DFT results

Compound & Symmetry & Functional & Remark & Result \\
\hline
Ga2CoLa3O9 & P-3m1, no. 164 & r2SCAN+U & - & cell volume (Z = 1) 170.9 Å³ \\
rock-salt ZnTe & Fm-3m & PET-OMat-S (machine-learned potential) & - & cell volume 193.5 Å³; number of formula units Z 4; volume per atom 24.18 Å³ \\
Al2RhTa & P4/mmm, no. 123 & PET-OMat-S (machine-learned potential) & - & cell volume (4 atoms) 61.57 Å³; volume per atom 15.39 Å³ \\
NbTi2C2 & C2/c, no. 15 & PBEsol & - & cell volume (Z = 4) 245.0 Å³ \\
BiAg5S4 & Cmc21, no. 36 & MACE-MPA-0 (machine-learned potential) & - & cell volume 907.4 Å³; number of formula units Z 4; volume per atom 22.69 Å³ \\
MoNa2O2S2 & C2/c, no. 15 & HISS & doubtful: it relaxed to a cell whose proportions differ from the given one's by over 8% & cell volume 600.0 Å³; number of atoms in the cell 28 \\
CsLaTiS4 & P212121 & r2SCAN+rVV10 & - & cell volume (28 atoms) 830.5 Å³; volume per atom 29.66 Å³ \\
EuNa2CP2 & P21/c, no. 14 & PBE+U & - & cell volume (Z = 4) 574.6 Å³ \\
CoVTi & Cmcm, no. 63 & r2SCAN & - & cell volume 159.7 Å³; number of formula units Z 4; volume per atom 13.31 Å³ \\
PtNi7Si8 & P-1, no. 2 & r2SCAN+rVV10 & - & cell volume (32 atoms) 392.0 Å³ \\
InZnMoF6 & P312, no. 149 & r2SCAN & - & cell volume 153.6 Å³; number of formula units Z 1 \\
TiTaN & P4/nmm, no. 129 & r2SCAN & - & cell volume (6 atoms) 75.89 Å³ \\
CdPb3Te4 & I4/mmm, no. 139 & PBEsol & - & cell volume 1020 Å³; number of atoms in the cell 32 \\
ordered Mg0.8Zn0.2Se0.4Te0.6 & R3m, no. 160 & PET-OMat-S (machine-learned potential) & - & cell volume (hexagonal axes) 919.1 Å³; number of atoms in the cell 30; volume per atom 30.64 Å³ \\
ordered In0.5Ga0.5As0.5P0.5 & Pm, no. 6 & PBE & - & cell volume 199.9 Å³; number of atoms in the cell 8 \\
Mo3STe5 & P3m1 & vdW-DF3-opt2 & - & cell volume 217.2 Å³; number of formula units Z 1 \\
ZnH2P2O7 & C2/c, no. 15 & r2SCAN & - & cell volume (Z = 4) 486.7 Å³ \\
AsSe2 & R-3m & LDA & - & cell volume (hexagonal axes, Z = 6) 392.8 Å³ \\
B20 FeGe & P213 & revPBE+D3 & - & cell volume 96.80 Å³; number of atoms in the cell 8 \\
RuMnLaSi2 & I-4m2, no. 119 & PBEsol & - & cell volume (10 atoms) 170.4 Å³ \\
MgCaRb2Sb2 & Ima2, no. 46 & r2SCAN & - & cell volume 1809 Å³; number of atoms in the cell 48 \\
Pd2Ba2TeSeO12 & C2, no. 5 & r2SCAN+rVV10 & - & cell volume (Z = 2) 526.4 Å³ \\
C3IN & P21/m, no. 11 & r2SCAN+D3(BJ) & - & cell volume (10 atoms) 211.4 Å³ \\
SbOCl & P21/m & r2SCAN+D4 & - & cell volume (Z = 2) 134.4 Å³ \\
rutile plumbic oxide & - & PET-MAD-S 1.6+D3(BJ) (machine-learned potential) & - & cell volume 84.30 Å³; number of atoms in the cell 6 \\
cubic indium zinc sulfide & - & PBE & - & cell volume (Z = 8) 1240 Å³ \\
Ag2FBr & Pmmn, no. 59 & PET-MAD-S 1.6 (machine-learned potential) & - & cell volume (Z = 2) 154.6 Å³ \\
ordered Sn0.25Ge0.5Si0.25 & Pmm2, no. 25 & PBEsol & - & cell volume (4 atoms) 99.29 Å³; volume per atom 24.82 Å³ \\
ZnGa2Te4 (zinc gallium telluride) & P-42m, no. 111 & r2SCAN & - & cell volume 214.1 Å³; number of formula units Z 1 \\
Al4RhSrSi2 & P4/mmm, no. 123 & PET-OMat-S (machine-learned potential) & - & cell volume (8 atoms) 150.1 Å³ \\
full-Heusler GaFe2V & - & SCAN & - & cell volume (Z = 4) 179.9 Å³; volume per atom 11.24 Å³ \\
WNpO6 & P-1, no. 2 & r2SCAN & - & cell volume 243.2 Å³; number of atoms in the cell 16 \\